{"compound": "Y₅Ru₄Ni", "space_group": "P4/mmm", "method": "r2SCAN+rVV10", "cell volume [Å³]": 192.1, "number of atoms in the cell": 10, "volume per atom [Å³]": 19.21}
{"compound": "Na4LiAt5", "space_group": "R-3m", "method": "r2SCAN+rVV10", "unit cell volume (hexagonal axes) [Å³]": 1034, "number of formula units Z": 3}
{"compound": "ZnCdHg2Te4", "space_group": "P-42m", "method": "Stillinger-Weber (force field)", "unit cell volume [Å³]": 259.0, "number of formula units Z": 1}
{"compound": "Li₂TiN₂", "space_group": "P3̄m1", "method": "r2SCAN+D3(BJ)-ATM", "volume of the unit cell (5 atoms) [Å³]": 43.11, "volume per atom [Å³]": 8.623}
{"compound": "TlMnGeCl6", "space_group": "P312", "method": "r2SCAN+U+rVV10", "volume of the conventional unit cell (9 atoms) [Å³]": 250.4}
{"compound": "NbTiVSi6", "space_group": "Fmm2", "method": "PBEsol", "unit-cell volume [Å³]": 492.7, "number of atoms in the cell": 36}
{"compound": "Hf₁₂TiAl₃", "space_group": "P4/mmm", "method": "r2SCAN", "cell volume (16 atoms) [Å³]": 327.4, "volume per atom [Å³]": 20.46}
{"compound": "Ti2ZrMoSi4", "space_group": "Pm", "method": "MACE-MPA-0 (machine-learned potential)", "unit cell volume [Å³]": 122.5, "number of atoms in the cell": 8}
{"compound": "K2Pd2V2OS7", "space_group": "P21", "method": "r2SCAN+U+rVV10", "unit cell volume (28 atoms) [Å³]": 666.7}
{"compound": "barium ethanedioate", "space_group": "P1̄", "method": "r2SCAN", "conventional cell volume [Å³]": 200.8, "number of atoms in the cell": 14}
{"compound": "Pb2NbO4", "space_group": "I4/mmm", "method": "BEEF-vdW", "cell volume (14 atoms) [Å³]": 219.2}
{"compound": "PtGeO3", "space_group": "Pnma", "method": "r2SCAN", "unit cell volume [Å³]": 234.4, "number of formula units Z": 4}
{"compound": "KHf₂Zr₆As₄Te₈", "space_group": "P3̄m1", "method": "r2SCAN", "unit-cell volume (21 atoms) [Å³]": 644.5}
{"compound": "Li₂PbGeS₂Se₂", "space_group": "P2", "method": "r2SCAN", "cell volume (Z = 2) [Å³]": 359.7}
{"compound": "MgHgZn₂Te₃Se", "space_group": "Cm", "method": "PBEsol", "volume of the unit cell [Å³]": 467.7, "number of formula units Z": 2, "volume per atom [Å³]": 29.23}
{"compound": "ordered K₀.₅Rb₀.₅AlTe₂", "space_group": "P2/m", "method": "PET-OMAD-S (machine-learned potential)", "cell volume [Å³]": 285.0, "number of atoms in the cell": 8}